Calculated properties

sillenite Bi₁₂CoO₂₀ by r2SCAN+U and HSE06 -> ε_∞ 5.73, ionic permittivity 39.9, refractive index 2.39, optical birefringence 0.000, sub-bandgap reflectance 0.169, α_e 77.3 Å³ per formula unit
ZnMo₂O₄ [Fd3̄m, no. 227] by r2SCAN+U and HSE06 -> ε_∞ 5.52, ionic permittivity 4.71, refractive index 2.35, optical birefringence 0.000, sub-bandgap reflectance 0.162, α_e 12.1 Å³ per formula unit
La₃AgO₆ [P2/m, no. 10] by r²SCAN -> ε_∞ 5.23, ionic permittivity 13.7, refractive index 2.29, optical birefringence 0.393, sub-bandgap reflectance 0.153, α_e 21.6 Å³ per formula unit
monoclinic Y2O3 [C2/m] by HSE06 -> ε_∞ 3.83, refractive index 1.96, optical birefringence 0.036, sub-bandgap reflectance 0.105, α_e 7.96 Å³ per formula unit [experimental value: refractive index = 1.97 (B, at 589 nm); Y2O3 (Ia-3): electronic permittivity = 3.64]